First-principles data

Compound; Space group; System; Theory; Result
HfNb3Zn; P4mm; spin-orbit: if heavy; Eliashberg theory (on r²SCAN's linear response, with PBEsol's spin-orbit correction); "coherence length ξ of the defect-free superconductor from r2SCAN, with any correction for spin-orbit interaction 38 nm; superconducting gap variation across the Fermi surface (r2SCAN, SOC-corrected where applicable) 38 %; λ × mean-squared phonon energy from r2SCAN (SOC correction included, if any) 246 meV²"
BiPd; P6_3/mmc; spin-orbit: if heavy; Eliashberg theory (on r²SCAN's linear response, with PBEsol's spin-orbit correction); "coherence length ξ of the defect-free superconductor from r2SCAN, with any correction for spin-orbit interaction 2931 nm; λ × mean-squared phonon energy from r2SCAN (SOC correction included, if any) 42 meV²"
IrV2C; P6_3/mmc; spin-orbit: if heavy; Eliashberg theory (on r²SCAN's linear response, with PBEsol's spin-orbit correction); "coherence length ξ of the defect-free superconductor from r2SCAN, with any correction for spin-orbit interaction 886 nm; λ × mean-squared phonon energy from r2SCAN (SOC correction included, if any) 568 meV²"